Calculated properties

Y2AgAu3Ga4 in P-4m2, no. 115; r²SCAN; imaginary part of the dielectric constant due to interband transitions at 0.5 eV 51; imaginary part of the dielectric constant due to interband transitions at 0.75 eV 37; imaginary part of the dielectric constant due to interband transitions at 1 eV 21; imaginary part of the dielectric constant due to interband transitions at 1.25 eV 16; imaginary part of the dielectric constant due to interband transitions at 1.5 eV 18; imaginary part of the dielectric constant due to interband transitions at 2 eV 13
ThFeH6 in R-3m; r2SCAN + SOC; hole-band spin splitting 0.00 meV; valence-band spin-splitting coefficient α 0.00 eV Å; conduction band spin-splitting energy 0.00 meV; spin-splitting coefficient α_CB 0.00 eV Å
YPt2Si(100) surface in Pnma, no. 62, top layer Y, then Si; r²SCAN; specific surface energy 1.60 J m-2
La3RhSe2 in P-3m1, no. 164; r²SCAN; crystallographic density D_x 6.61 g/cm^3; ΔE vs. competing phases 28 meV atom⁻¹; DOS at the Fermi level 0.39 per eV per atom
CeAcPa2O8 in I-4m2, no. 119; r²SCAN; distance to the convex hull 48 meV atom⁻¹; E_coh 7.49 eV per atom; crystallographic density D_x 9.29 g/cm^3; spin-orbit-corrected formation energy per atom -3.919 eV per atom
Y5ScZn4 in Pmmm, no. 47; r²SCAN; partial DOS of Y 4d states at E_F per eV and Y atom 1.16; partial DOS of Sc 3d states at E_F per eV and Sc atom 0.80; partial DOS of Zn 3d states at E_F per eV and Zn atom 0.020
CaZnNiF6 in P42nm, no. 102; r2SCAN+U and HSE06 (remark: signs depend on the cell's orientation); piezoelectric constant d15 0.6 pC/N; piezoelectric constant d31 0.0 pC/N; piezoelectric constant d33 0.0 pC/N
LaZn11Ge in C2/m, no. 12; r²SCAN; unscreened Drude plasma frequency ħω_p 5.36 eV; minimum unscreened ħω_p over polarizations 4.78 eV; lowest volume plasmon energy E_p 12.57 eV; localized surface plasmon resonance quality factor −ε_1/ε_2 at 633 nm 0.51; absorptance averaged over the solar spectrum in the opaque limit 27 %; light transmittance τ_v of a 10 nm layer 12 %